Q: What does PET-OMat-S (machine-learned potential) give for orthorhombic Al₄NiPt₂Ir [Fmm2, no. 42]?
A: The unit-cell volume is 444.5 Å³ and the number of formula units Z is 4.